We ran PBEsol on neutral Kᵢ in cubic CsKSiH₆ (F-43m) (72-atom supercell, elemental reference states) (remark: doubtful) and found that its formation energy is 0.73 eV.